Simulation summary

- Zr$_2$GeO$_6$ [Pbcn, no. 60]: r2SCAN, without spin-orbit coupling, at 300 K DOS effective mass of electrons m$_{de}$ 3.57 m0, valence-band DOS effective mass 3.42 m0